Simulation summary

* Sr2ScGaO5 [Ima2]: r²SCAN (remark: signs depend on the cell's orientation) clamped-ion electro-optic coefficient r33 -0.22 pm/V, clamped-ion electro-optic coefficient r13 0.39 pm/V, clamped-ion electro-optic coefficient r51 0.38 pm/V, clamped-ion electro-optic coefficient r42 0.21 pm/V, clamped-ion electro-optic coefficient r23 0.20 pm/V
* MgCdTeSe [R3m], self-trapped electron polaron: r²SCAN+rVV10 (remark: no self-trapped carrier was found) energy gain of the trapped state over the delocalized state 0.00 eV
* NaPuO(PO4) [C2/c]: r²SCAN shifted to the HSE06 gap refractive index in the long-wavelength limit 1.80, electronic dielectric constant 3.22, refractive index at a wavelength of 589 nm 1.86, long-wavelength Δn 0.325, birefringence Δn at 589 nm 0.426, V-number 14
* BeSiAsP [Pmm2], temperature: 300: Boltzmann equation in r²SCAN lattice thermal conductivity (κxx + κyy + κzz)/3 at 300 K in r2SCAN 122.4 W/mK, r2SCAN BTE phonon thermal conductivity κph in the direction of poorest heat conduction at 300 K 87.61 W/mK, r2SCAN Boltzmann-transport lattice thermal conductivity anisotropy (highest/lowest direction) at 300 K 1.70, mean relative spectral width of the phonon modes at 300 K from Boltzmann transport theory at the r²SCAN level 0.26 %, coherence fraction κC/(κP + κC) at 300 K from r2SCAN BTE calculations 0.03 %
* V3Cu [Cmmm]: GGA-PBEsol DOS near EF (about ±0.2 eV) 0.919 states/eV per atom, ⟨vF⟩ 3.252 10⁵ m/s, Drude plasma energy ħω_p averaged over directions 5.241 eV, ρ × λ (directional average) 7.398 10⁻¹⁶ Ω m²
* MgRhIrS4 [Imma]: HSE calculated bandgap energy 1.58 eV
* AgMg2InTe4 [I-42m], fluorine substituting for tellurium: r²SCAN+rVV10 with HSE06 band edges E(1+/0) - E_VBM 1.09 eV, E_CBM - E(1+/0) 0.96 eV, E(0/1-) - E_VBM 1.16 eV, E_CBM - E(0/1-) 0.89 eV
* Sr2Ga2Ge3 [Cmcm]: r²SCAN bare intraband plasma frequency ħω_p 3.77 eV, lowest principal unscreened plasma frequency 3.07 eV, energy of the lowest-lying plasmon 12.93 eV, −Re(ε)/Im(ε) at a wavelength of 633 nm 0.05, solar-weighted absorptance of an optically thick sample 40 %, daylight transmission at 10 nm thickness 23 %
* BaZn2O3 [Immm], zinc-on-barium antisite, in the growth that favours it most: r²SCAN with HSE06 band edges (remark: further charges may be stable) formation energy E_f of the defect with charge 0 for a Fermi level at the top of the valence band 1.93 eV, formation energy E_f of the defect with charge -1 for a Fermi level at the top of the valence band 4.69 eV, formation energy E_f of the defect with charge -2 for a Fermi level at the top of the valence band 7.44 eV
* RbHgF2Br (010) [P21/m], 7.3 Å film: PET-MAD-S 1.6 (machine-learned potential) surface formation energy 0.21 J/m^2
* Ra2Sr2Ag2PbBi2Te6 [R-3m]: r²SCAN+rVV10 ρ 6.67 g/cc, decomposition energy (negative if stable) 70 meV/atom, energy of cohesion 3.56 eV atom⁻¹, DOS(EF) 0.04 per eV per atom
* brannerite-type CdV2O6 [C2/m]: r²SCAN average Cd vibrational frequency ωav 123 cm^-1, average V vibrational frequency ωav 367 cm^-1, average O vibrational frequency ωav 440 cm^-1
* RuB2 [Pmmn], +1% biaxial strain in the (100) plane: HSE DOS near EF (about ±0.2 eV) 0.119 states/eV per atom, strain energy 3.869 meV/atom, half-trace of the in-plane stress tensor (compression negative) 6.890 GPa
* film of Ta5Ge3(110) (I4/mcm) on Mg(10-11) (P63/mmc): r²SCAN+rVV10 interfacial work of separation 2.34 J/m^2, shortest interfacial contact distance 2.69 Å, ΔΦ (film relative to the substrate) 0.244 eV
* Cu2WSe4 [P-42m]: r²SCAN+rVV10 average net Bader charge per Cu atom 0.38 e, average net Bader charge per W atom 1.35 e, average net Bader charge per Se atom -0.53 e
* Fe2CoIr9 [P4/mmm]: r²SCAN elastic shear modulus 175 GPa, E-modulus 442 GPa, Poisson's ratio 0.26, ρ 19.2 g/cc, bulk modulus 310 GPa, universal elastic anisotropy (AU) 0.38
* shcherbinaite (V2O5), nitrogen substituting for oxygen, site 4e at 0.25 0.1 0.49: r²SCAN+rVV10 with HSE06 band edges emission linewidth at 300 K for hole capture by the -1 charge state 0.63 eV
* HfTaC2 [R-3m], compare: mixture: DFT-LDA V0 (LDA) 11.29 Å^3/atom, LDA-calculated formation enthalpy ΔHf at 0 K -0.898 eV atom⁻¹
* ZnS [P3m1]: r²SCAN (remark: signs depend on the cell's orientation) r33 -2.03 pm/V, r13 0.96 pm/V, r51 0.96 pm/V, r22 0.00 pm/V
* Hf4In5Al2 [P2/m]: r²SCAN Hf 5d partial density of states at the Fermi level per eV per Hf atom 0.89, In 5s partial density of states at the Fermi level per eV per In atom 0.025, In 5p partial density of states at the Fermi level per eV per In atom 0.16, Al 3p partial density of states at the Fermi level per eV per Al atom 0.16
* ZrPd8Al2 [C2/m]: r²SCAN colour parameter L* 78, redness (a*) 2, colour coordinate b* -1, CIELAB chroma C* 2
* KBiO2 [C2/c]: r²SCAN ⟨V_Bader⟩(K) 19.3 Å3, ⟨V_Bader⟩(Bi) 23.8 Å3, ⟨V_Bader⟩(O) 16.7 Å3
* Sc5Ag4Zn (101) [P4/mmm], 13.2 Å film: HSE DOS near EF (about ±0.2 eV) 0.598 states/eV per atom
* LuTiO3 [Cc]: r²SCAN+U electron density-of-states effective mass 3.6 m_0, Nc at 300 K 1.7e+20 cm⁻³, separation between the lowest conduction band and the next one of the same spin 0.00 eV, opposite-spin CB edge relative to the overall CB minimum 0.10 eV, hole effective mass mp* 22 m_0, density of states effective mass of holes 13 m_0
* Cu3SbF12 [Im-3m]: r²SCAN Cu 3d partial density of states at the Fermi level per eV per Cu atom 1.47, Sb 5s partial density of states at the Fermi level per eV per Sb atom 0.004, Sb 5p partial density of states at the Fermi level per eV per Sb atom 0.034, F 2p partial density of states at the Fermi level per eV per F atom 0.10
* TiNb2Si6 [C222]: r²SCAN C44 126 GPa, C55 128 GPa, C66 150 GPa
* Cu2Mn3TiS8 [R-3m]: r²SCAN magnitude of CQ(Mn) 13.7 MHz, max. NQR freq. (Mn) 3.96 MHz, electric field gradient (EFG) Vzz at titanium nuclei 0.02 ×10²¹ V/m²
* TaCu2Zn [P4mm]: r²SCAN average net Bader charge per Ta atom 0.70 e, average net Bader charge per Cu atom -0.26 e, average net Bader charge per Zn atom -0.18 e
* C6H2N6O2 [P21/c]: r²SCAN+rVV10 B/G 2.37, compressional wave velocity 4.52 km/s, transverse wave speed cT 2.35 km/s, mean sound velocity vm 2.63 km/s, Debye temp. 361 K, minimal lattice thermal conductivity (k_min) 1.1 W/mK
* CoNi3 [I4/mmm]: r²SCAN calculated bandgap energy 0.00 eV
* SnTiBr6 [Fm-3m]: optB86b-vdW calculated bandgap energy 1.28 eV
* SnNbF7 [P21/m], conduction electrons: r²SCAN+SOC (remark: The electrons are so heavy that they may hop rather than move in bands, which the calculation assumes) Seebeck coefficient α for a doping density of 1e+18/cm³ at 300 K -755 uV/K, Seebeck coefficient α for a doping density of 1e+19/cm³ at 300 K -557 uV/K, Seebeck coefficient α for a doping density of 1e+20/cm³ at 300 K -360 uV/K, Seebeck coefficient α for a doping density of 1e+21/cm³ at 300 K -174 uV/K